Calculated properties

Li$_{3}$TaSe$_{4}$ [No. 215]
functional: DFT (PBEsol)
atomic volume: 29.9 Å³/atom

Co$_{5}$CuTi$_{6}$ [No. 65]
functional: r2SCAN meta-GGA
remark: doubtful
atomic volume: 13.5 Å³/atom

Ce$_{2}$BiN [No. 129]
functional: r2SCAN+rVV10
atomic volume: 25.8 Å³/atom

AuAsTe [No. 29]
functional: r2SCAN+rVV10
atomic volume: 26.0 Å³/atom